First-principles data

According to r2SCAN+U, Rb₂FeF₅ (#62) has a unit cell volume (32 atoms) of 525.4 Å³.
At the r2SCAN+U level, RaAc₂Mn₂O₇ (#139) shows a cell volume V (Z = 2) of 343.2 Å³ and a volume per atom of 14.30 Å³.
At the r2SCAN+rVV10 level, ReCl4 (C2) shows a unit cell volume of 508.6 Å³ and a number of formula units Z of 4.
According to GGA-PBEsol, ThIrIn (P-62m) has a unit-cell volume of 198.6 Å³, a number of atoms in the cell of 9 and a volume per atom of 22.07 Å³.
According to rVV10, HfTi₂S₃Se₂Te (#8) has a volume of the conventional unit cell (18 atoms) of 417.8 Å³.
According to vdW-DF-cx, Rb₃Ti₃O(PO₄)₃(P₂O₇) (#29) has a conventional cell volume (124 atoms) of 1725 Å³.
According to PET-OMat-S (machine-learned potential), Ta7Co (Im-3m) has a unit cell volume (Z = 2) of 276.7 Å³.
According to mBEEF, Pd₂HfGe₂ (#139) has a cell volume V of 164.0 Å³ and a number of atoms in the cell of 10.
At the r²SCAN level, Pt₅Cd (#12) shows a conventional cell volume (12 atoms) of 189.4 Å³.
According to PET-OMAD-S (machine-learned potential), Mo3Ti4N7 (C2/m) has a conventional cell volume of 268.0 Å³, a number of formula units Z of 2 and a volume per atom of 9.570 Å³.
At the r²SCAN level, Cs₂ZnCl₄F (#123) shows a unit cell volume (8 atoms) of 249.7 Å³.
At the r²SCAN level, Hf₃Zr₃GeSi₂ (#189) shows a cell volume of 176.1 Å³ and a number of atoms in the cell of 9.
At the WC level, Ge3Se2O4 (C2) shows a unit cell volume of 348.0 Å³ and a number of atoms in the cell of 18.
According to PBE+U, Ho₄GdGa₉Al₆ (#166) has a cell volume (hexagonal axes, Z = 3) of 1158 Å³ and a volume per atom of 19.30 Å³.
At the PET-OMat-S (machine-learned potential) level, FeB2 (P6/mmm) shows a volume of the conventional unit cell of 21.85 Å³ and a number of formula units Z of 1.
According to MACE-MPA-0 (machine-learned potential), ZrNbAlC (#164) has a conventional cell volume of 127.4 Å³ and a number of atoms in the cell of 8.
At the HSE level, orthorhombic Bi₂SiO₅ (#36) shows a unit cell volume of 451.2 Å³ and a number of atoms in the cell of 32.
At the r²SCAN level, chalcopyrite ZnGeP2 (I-42d) shows a cell volume (Z = 4) of 318.9 Å³.
At the GGA-PBE level, SnSi3Ge4 (Amm2) shows a unit cell volume of 382.2 Å³ and a number of formula units Z of 2.
According to r²SCAN, Pt₃In₇ (#229) has a volume of the conventional unit cell of 859.2 Å³ and a number of atoms in the cell of 40.
According to r²SCAN, HgMg2Te3 (Imm2) has a unit cell volume (12 atoms) of 411.6 Å³.
At the GGA-PBEsol level, Pb₂HfSnO₆ (#123) shows a unit cell volume (Z = 1) of 136.8 Å³.
At the PET-OMat-S (machine-learned potential) level, YFeSi (#62) shows a cell volume (12 atoms) of 200.0 Å³.
According to MEAM (force field), wurtzite AlN has a cell volume V (4 atoms) of 41.76 Å³ and a volume per atom of 10.44 Å³.